Calculated properties

[MACE-MPA-0 (machine-learned potential)] Zr₆N₅O [C2/m, No. 12]: conventional cell volume (24 atoms) = 296.5 Å³, volume per atom = 12.35 Å³
[r2SCAN+rVV10] Ag₂Bi₂O₃ [P1, No. 1]: conventional cell volume = 1228 Å³, number of formula units Z = 10, volume per atom = 17.55 Å³
[r2SCAN+rVV10] Sn2TiSe6 [C2/m]: conventional cell volume (Z = 2) = 454.0 Å³
[GGA-PBEsol] Na2ScBiSb [P4/nmm]: conventional cell volume (Z = 2) = 303.3 Å³
[r²SCAN] TaNb₂Mo₂Rh [I4mm, No. 107]: conventional cell volume = 395.0 Å³, number of atoms in the cell = 24
[GGA-PBEsol] Ba₂BiTaS₆ [Fm3̄m, No. 225]: conventional cell volume = 1042 Å³, number of atoms in the cell = 40
[optB88-vdW] Pb₃SeTe₂ [P3̄m1, No. 164]: conventional cell volume (6 atoms) = 199.8 Å³, volume per atom = 33.30 Å³
[PET-OMat-S (machine-learned potential)] Cd₂Mg₂STe₃ [Cm, No. 8]: conventional cell volume = 519.2 Å³, number of formula units Z = 2
[r2SCAN+U] ZnV₂O₄ [P1, No. 1]: conventional cell volume (56 atoms) = 601.4 Å³
[GGA-PBEsol] Sr₅Ba [P4/mmm, No. 123]: conventional cell volume = 313.9 Å³, number of atoms in the cell = 6, volume per atom = 52.32 Å³
[r2SCAN+D3(BJ)] TiCl₂ (titanium(II) chloride) [Fmm2, No. 42]: conventional cell volume (12 atoms) = 229.2 Å³
[GGA-PBEsol] half-Heusler LiMgAs: conventional cell volume = 233.0 Å³, number of formula units Z = 4
[GGA-PBEsol] CsGeSb [Cmc2₁, No. 36]: conventional cell volume (12 atoms) = 421.5 Å³
[r²SCAN] ReOs₃B₄ [P6̄m2, No. 187]: conventional cell volume (Z = 1) = 82.88 Å³, volume per atom = 10.36 Å³
[GGA-PBEsol] Nb2Pb [I4/mmm]: conventional cell volume (6 atoms) = 116.3 Å³
[r²SCAN] Mg₂ZnO₃ [I4/mmm, No. 139]: conventional cell volume = 112.9 Å³, number of formula units Z = 2, volume per atom = 9.410 Å³
[r²SCAN] Cr₂B (dichromium boride) [I4/mcm, No. 140]: conventional cell volume = 110.8 Å³, number of atoms in the cell = 12
[HSE] Sr₂Zr₇O₁₆ [R3̄, No. 148]: conventional cell volume (hexagonal axes) = 948.8 Å³, number of atoms in the cell = 75, volume per atom = 12.65 Å³
[PET-OMat-S (machine-learned potential)] MnAu₅ [Cmmm, No. 65]: conventional cell volume = 209.7 Å³, number of atoms in the cell = 12
[r2SCAN+rVV10] Bi₇WSb₂₄S₄₈ [Cm, No. 8]: conventional cell volume = 3973 Å³, number of formula units Z = 2, volume per atom = 24.83 Å³
[GFN1-xTB (tight binding)] rock-salt boron monophosphide: conventional cell volume (Z = 4) = 84.80 Å³
[r²SCAN] UAuBi₂ [P4/nmm, No. 129]: conventional cell volume (Z = 2) = 214.6 Å³
[r²SCAN] Mo₃Re [Pm3̄n, No. 223]: conventional cell volume = 124.4 Å³, number of formula units Z = 2
[r²SCAN] CuAl2-type iron distannide: conventional cell volume = 231.2 Å³, number of atoms in the cell = 12
[optB88-vdW] Sn5Pb4Si [Cm]: conventional cell volume = 761.7 Å³, number of atoms in the cell = 20, volume per atom = 38.08 Å³
[r²SCAN] LaTc2B2 [Fddd]: conventional cell volume (40 atoms) = 627.6 Å³
[GGA-PBE] CoNiAl₂ [P4/mmm, No. 123]: conventional cell volume = 47.59 Å³, number of atoms in the cell = 4, volume per atom = 11.90 Å³
[GGA-PBE] Cr₂PCl [P4̄m2, No. 115]: conventional cell volume (Z = 1) = 86.21 Å³, volume per atom = 21.55 Å³
[r²SCAN] Ba2N [R-3m]: conventional cell volume (hexagonal axes, Z = 3) = 319.1 Å³, volume per atom = 35.46 Å³
[r²SCAN] Ti₄VBi₂ [I4/mcm, No. 140]: conventional cell volume = 574.3 Å³, number of atoms in the cell = 28
[r2SCAN+rVV10] ordered Mg₀.₅Cd₀.₅Te₀.₂₅Se₀.₇₅ [Cm, No. 8]: conventional cell volume = 458.7 Å³, number of atoms in the cell = 16
[PET-MAD-S 1.6 (machine-learned potential)] WIr [P4/mmm, No. 123]: conventional cell volume (2 atoms) = 29.90 Å³, volume per atom = 14.95 Å³